## Ba5HfN4F2 in Amm2, orthorhombic
r2SCAN results
largest longitudinal e: 0.77 C/m²
largest longitudinal d: 19.7 pC/N
largest shear d: 39.3 pC/N
size of hydrostatic d: 4.1 pC/N
largest longitudinal g: 125 mV m/N
largest thickness coupling k2: 4.9 %

## Cu4ZrSe4 in I-42m
r2SCAN results
largest longitudinal e: 0.05 C/m²
largest longitudinal d: 0.6 pC/N
largest shear d: 2.5 pC/N
size of hydrostatic d: 0.0 pC/N
largest longitudinal g: 7.2 mV m/N
largest thickness coupling k2: 0.0 %

## Ti3Ni4Sb4 in I-42m, tetragonal
r2SCAN results
largest longitudinal e: 0.45 C/m²
largest longitudinal d: 3.2 pC/N
largest shear d: 5.6 pC/N
size of hydrostatic d: 0.0 pC/N
largest longitudinal g: 14.2 mV m/N
largest thickness coupling k2: 0.4 %

## La6Ge2RuS14 in P3, trigonal
r2SCAN results
largest longitudinal e: 0.37 C/m²
largest longitudinal d: 10.9 pC/N
largest shear d: 14.9 pC/N
size of hydrostatic d: 2.6 pC/N
largest longitudinal g: 62.1 mV m/N
largest thickness coupling k2: 0.9 %

## Na2PdSe2 in Cmc21, orthorhombic
r2SCAN results
largest longitudinal e: 0.08 C/m²
largest longitudinal d: 5.6 pC/N
largest shear d: 13.4 pC/N
size of hydrostatic d: 0.6 pC/N
largest longitudinal g: 41.7 mV m/N
largest thickness coupling k2: 0.1 %